First-principles data

Formula; Symmetry; Method; Cell volume V (36 atoms) [Å³]
orthorhombic Li₈ZrSnO₈; Amm2; PBEsol; 379.4